First-principles data

## SnNaRbF$_{6}$ (Pbcn)
r2SCAN+rVV10 results
lowest optical vibration at Γ: 29 cm⁻¹
highest vibration at Γ, with the longitudinal shift: 613 cm⁻¹

## bismuth(III) chloride (Pnma)
r2SCAN+rVV10 results
lowest optical vibration at Γ: 24 cm⁻¹
highest vibration at Γ, with the longitudinal shift: 315 cm⁻¹